ordered SnSe₀.₅Te₀.₅, 2D slab; DFT (PBEsol); share of 589 nm light that the free film absorbs 15.51 %; share of 193 nm light that the free film absorbs 6.659 %